Calculated properties

r²SCAN gives orthorhombic YCo2Ga3 (Cmcm) a volume of the conventional unit cell (Z = 4) of 374.9 Å³ and a volume per atom of 15.62 Å³. PBEsol predicts that chalcopyrite NaPN2 has a unit cell volume (16 atoms) of 173.0 Å³. r²SCAN predicts that trigonal Ca3Al3Ge2NbO14 (P321) has a unit cell volume of 281.4 Å³, a number of atoms in the cell of 23 and a volume per atom of 12.24 Å³. r2SCAN+U gives cubic YTi3O6 (Ia-3) a unit cell volume (Z = 8) of 953.6 Å³ and a volume per atom of 11.92 Å³. PET-OMat-S (machine-learned potential) gives rhombohedral In4BSb5 (R3m) a unit cell volume (hexagonal axes, 30 atoms) of 983.5 Å³. r²SCAN predicts that orthorhombic PtPd5Cu6 (Cmmm) has a volume of the conventional unit cell of 318.1 Å³ and a number of atoms in the cell of 24. r²SCAN predicts that tetragonal ScZnAl2 (P4/mmm) has a conventional cell volume (4 atoms) of 67.04 Å³ and a volume per atom of 16.76 Å³. MACE-MPA-0 (machine-learned potential) gives Ca2CuZn3 (R-3m) a unit cell volume (hexagonal axes, 18 atoms) of 354.5 Å³ and a volume per atom of 19.70 Å³. HSE06 predicts that GaAl3P2As2 (Amm2) has a volume of the unit cell of 346.9 Å³ and a number of atoms in the cell of 16. PBE0 predicts that tetragonal lanthanum carbide has a conventional cell volume (6 atoms) of 101.7 Å³. rVV10 predicts that orthorhombic chromium diselenide (CrSe2) (Cmcm) has a unit cell volume (Z = 4) of 237.5 Å³. r²SCAN predicts that half-Heusler MgPtSn has a conventional cell volume of 249.7 Å³, a number of atoms in the cell of 12 and a volume per atom of 20.81 Å³. r²SCAN predicts that K4FeTe3 (P-6m2) has a unit cell volume (Z = 1) of 374.3 Å³. PBEsol gives monoclinic cerium orthoniobate a volume of the unit cell (24 atoms) of 310.0 Å³ and a volume per atom of 12.91 Å³. rev-vdW-DF2 gives monoclinic titanium trisulphide (TiS3) (P21/m) a cell volume V (8 atoms) of 148.4 Å³. HSE06 gives monoclinic AlGa11 (Cm) a unit cell volume (Z = 2) of 534.9 Å³.